DFT results

[DFT (r2SCAN)] Sc6CoRu5 (Immm): cell volume per atom = 16.2 Å^3/atom
[DFT (r2SCAN)] Sr2Cu3Al6 (P-62m): modulus of rigidity (G) = 37.9 GPa, Young modulus = 95.5 GPa, negative ratio of transverse to axial strain = 0.26, theoretical density = 4.01 g cm⁻³, B = 65.7 GPa, universal anisotropy factor AU = 0.11
[DFT (r2SCAN)] hafnium trisulfide (P21/m), substitutional Cr on the S site (site 2 of 3), substituted fraction x = 1/24 (remark: doubtful: the moment doesn't fit the electron count, so bands are partly filled on this k-mesh): total magnetization of the cell = 4.667 Bohr magnetons, largest local spin magnetic moment μ_spin = 3.593 Bohr magnetons
[r2SCAN+rVV10] C3H10Br3HgN (P21/c): 2p orbital population per N atom (occupied states) = 2.9, mean energy of the filled nitrogen 2p states measured from the valence band edge = -6.76 eV, 1s orbital population per H atom (occupied states) = 0.6, mean energy of the filled hydrogen 1s states measured from the valence band edge = -5.15 eV, 5d orbital population per Hg atom (occupied states) = 10, mean energy of the filled mercury 5d states measured from the valence band edge = -5.37 eV